First-principles data

LiSiBO4 (I-4, no. 82) by Boltzmann equation in r2SCAN → share of the lattice thermal conductivity that is tunnelling between modes at 300 K by the Boltzmann equation in r2SCAN 1 %, mean lattice thermal conductivity at 300 K by the Boltzmann equation in r2SCAN 27.95 W/(m K), ratio of the lattice thermal conductivity in r2SCAN at 300 K in the best direction to that in the worst 1.1, lattice thermal conductivity in r2SCAN at 300 K in the worst direction 26.97 W/(m K), mean width of the phonons, as a share of their frequency, in r2SCAN at 300 K 0.8 %
CuPS3 (P42/mnm, no. 136) by r²SCAN → share of the lattice thermal conductivity that is tunnelling between modes at 300 K by the Boltzmann equation in r2SCAN 4 %, ratio of the best direction's lattice thermal conductivity to the worst's at 300 K by the Boltzmann equation in r2SCAN 1.07, lattice thermal conductivity in its worst direction at 300 K by the Boltzmann equation in r2SCAN 3.14 W/(m K), mean width of the phonons, as a share of their frequency, at 300 K by the Boltzmann equation in r2SCAN 3.0 %, lattice thermal conductivity in its best direction at 300 K by the Boltzmann equation in r2SCAN 3.34 W/(m K), free path beyond which half of the heat is carried at 300 K by the Boltzmann equation in r2SCAN 91.0 nm
spinel MgRh2O4 by Boltzmann equation in r2SCAN → share of the lattice thermal conductivity that is tunnelling between modes at 300 K by the Boltzmann equation in r2SCAN 1 %, mean lattice thermal conductivity at 300 K by the Boltzmann equation in r2SCAN 55.59 W/(m K), ratio of the best direction's lattice thermal conductivity to the worst's at 300 K by the Boltzmann equation in r2SCAN 1.00, lattice thermal conductivity in r2SCAN at 300 K in the worst direction 55.60 W/(m K), mean width of the phonons, as a share of their frequency, at 300 K by the Boltzmann equation in r2SCAN 0.5 %
Y3ONSe2 (C2/m, no. 12) by Boltzmann equation in r2SCAN → share of the lattice thermal conductivity that is tunnelling between modes at 300 K by the Boltzmann equation in r2SCAN 4 %, mean lattice thermal conductivity in r2SCAN at 300 K 4.6 W/(m K), ratio of the best direction's lattice thermal conductivity to the worst's at 300 K by the Boltzmann equation in r2SCAN 1.88, lattice thermal conductivity in its worst direction at 300 K by the Boltzmann equation in r2SCAN 3.48 W/(m K), mean width of the phonons, as a share of their frequency, at 300 K by the Boltzmann equation in r2SCAN 1.2 %
KBeB3N4 (Pmc21, no. 26) by Boltzmann equation in r2SCAN → share of the lattice thermal conductivity that is tunnelling between modes at 300 K by the Boltzmann equation in r2SCAN 4 %, mean lattice thermal conductivity at 300 K by the Boltzmann equation in r2SCAN 20.92 W/(m K), mean width of the phonons, as a share of their frequency, in r2SCAN at 300 K 2.7 %
LiCaN (Pnma) by Boltzmann equation in r2SCAN → share of the lattice thermal conductivity that is tunnelling between modes at 300 K by the Boltzmann equation in r2SCAN 4 %, mean lattice thermal conductivity at 300 K by the Boltzmann equation in r2SCAN 9.01 W/(m K)
Cu2ZnSnS4 (Pmn21, no. 31) by r²SCAN → share of the lattice thermal conductivity that is tunnelling between modes at 300 K by the Boltzmann equation in r2SCAN 2 %, ratio of the best direction's lattice thermal conductivity to the worst's at 300 K by the Boltzmann equation in r2SCAN 1.15, lattice thermal conductivity in its worst direction at 300 K by the Boltzmann equation in r2SCAN 8.09 W/(m K), mean width of the phonons, as a share of their frequency, at 300 K by the Boltzmann equation in r2SCAN 2.0 %, lattice thermal conductivity in its best direction at 300 K by the Boltzmann equation in r2SCAN 9.31 W/(m K), free path beyond which half of the heat is carried at 300 K by the Boltzmann equation in r2SCAN 191.8 nm
LiRhF4 (I41md, no. 109) by r²SCAN → share of the lattice thermal conductivity that is tunnelling between modes at 300 K by the Boltzmann equation in r2SCAN 6 %, ratio of the lattice thermal conductivity in r2SCAN at 300 K in the best direction to that in the worst 1.2, lattice thermal conductivity in r2SCAN at 300 K in the worst direction 4.56 W/(m K), mean width of the phonons, as a share of their frequency, in r2SCAN at 300 K 3.1 %, lattice thermal conductivity in its best direction at 300 K by the Boltzmann equation in r2SCAN 5.59 W/(m K), free path beyond which half of the heat is carried at 300 K by the Boltzmann equation in r2SCAN 20.0 nm
La2O2BrCl (P4mm, no. 99) by Boltzmann equation in r2SCAN → share of the lattice thermal conductivity that is tunnelling between modes at 300 K by the Boltzmann equation in r2SCAN 3 %, mean lattice thermal conductivity in r2SCAN at 300 K 4.04 W/(m K), ratio of the best direction's lattice thermal conductivity to the worst's at 300 K by the Boltzmann equation in r2SCAN 4.45, lattice thermal conductivity in its worst direction at 300 K by the Boltzmann equation in r2SCAN 1.22 W/(m K), mean width of the phonons, as a share of their frequency, at 300 K by the Boltzmann equation in r2SCAN 2.0 %